First-principles data

Cd3Zn2S2Te3 [Imm2] / HSE06 / cell volume (20 atoms) 570.4 Å³ / volume per atom 28.52 Å³
SnHgSe2 [I-42d] / B1WC / volume of the conventional unit cell 521.2 Å³ / number of atoms in the cell 16
Y3BiO6 (yttrium bismuth oxide) [Ia-3, No. 206] / r2SCAN / conventional cell volume 1237 Å³ / number of atoms in the cell 80
C2 Si1 Zr1 [P3m1, No. 156] / PBEsol / volume of the unit cell 52.58 Å³ / number of formula units Z 1 / volume per atom 13.15 Å³
Ag-Al compound Ag3Al4 [R-3m, No. 166] / MACE-MPA-0 (machine-learned potential) / unit cell volume (hexagonal axes) 353.8 Å³ / number of formula units Z 3 / volume per atom 16.85 Å³
Zr-In compound Zr2In [Cmcm, No. 63] / N12 / volume of the unit cell (12 atoms) 262.4 Å³
Ca2AlSi [Amm2] / r2SCAN / volume of the unit cell (Z = 2) 208.2 Å³ / volume per atom 26.02 Å³
LaIr2Ge2 (lanthanum iridium germanide) [P4/nmm, No. 129] / MACE-MPA-0 (machine-learned potential) / volume of the unit cell 190.8 Å³ / number of formula units Z 2
titanium dioxide (TiO2) [P6222, No. 180] / PBEsol / unit cell volume (Z = 3) 177.6 Å³
B2 Ir2 Lu1 N1 [I4/mmm, No. 139] / PET-MAD-S 1.6 (machine-learned potential) / conventional cell volume 145.6 Å³ / number of atoms in the cell 12 / volume per atom 12.13 Å³
cupric oxide (CuO) [Cmce, No. 64] / rev-vdW-DF2 / conventional cell volume (16 atoms) 165.4 Å³
TaBAsO [P4/nmm] / r2SCAN / unit-cell volume (Z = 2) 106.5 Å³
Li3CeSb2 (lithium cerium antimonide) [P-3m1, No. 164] / PET-OMat-S (machine-learned potential) / volume of the conventional unit cell 135.4 Å³ / number of atoms in the cell 6 / volume per atom 22.57 Å³
CoPt3 [I4/mmm] / r2SCAN / conventional cell volume (Z = 2) 115.7 Å³ / volume per atom 14.46 Å³
gallium niobate (GaNbO4) [P2/c, No. 13] / r²SCAN+rVV10 / volume of the conventional unit cell 126.2 Å³ / number of atoms in the cell 12
CrSn2O6 (chromium tin oxide) [P42/mnm, No. 136] / PET-OMat-S (machine-learned potential) / volume of the unit cell 209.9 Å³ / number of formula units Z 2
Sr-La-Au-Sn compound SrLaAu2Sn2 [C2/m, No. 12] / HSE06 / cell volume V 327.6 Å³ / number of formula units Z 2
SnReSe4 (tin rhenium selenide) [P2/m, No. 10] / optB88-vdW / cell volume V (Z = 1) 147.3 Å³
K3Ag3Sb2 (potassium silver antimonide) [R-3m, No. 166] / PET-MAD-S 1.6 (machine-learned potential) / volume of the conventional unit cell (hexagonal axes) 750.6 Å³ / number of atoms in the cell 24 / volume per atom 31.27 Å³
Sb1 Te1 V6 [Pm-3, No. 200] / r2SCAN / cell volume V 117.1 Å³ / number of formula units Z 1
Mg1 Pb4 Se3 Te2 [R-3m, No. 166] / PET-OMat-S (machine-learned potential) / volume of the conventional unit cell (hexagonal axes) 906.0 Å³ / number of formula units Z 3
YAl2N3 (yttrium aluminum nitride) [P21/m, No. 11] / r²SCAN+SOC / unit cell volume 129.5 Å³ / number of atoms in the cell 12
LuRh3B2 (lutetium rhodium boride) [P6/mmm, No. 191] / HSE06 / unit cell volume (Z = 1) 76.43 Å³
MnSe [P63mc] / HSE06 (remark: not the ground state) / unit cell volume (Z = 2) 105.9 Å³